{"formula": "YMgCo₂Ni₂", "sg": "Imm2", "xc": "r²SCAN", "energy difference ΔE = E(AFM) − E(FM) with both states in the same structure [meV per magnetic atom]": 43.4, "shift in FM stabilisation energy relative to antiparallel order for each 1% of volume expansion [meV per magnetic atom]": 0.38, "ratio of magnetic moment magnitudes, parallel to antiparallel spin order": 1.08, "volume expansion with ferromagnetically aligned spins relative to antiferromagnetically aligned spins [%]": 0.12}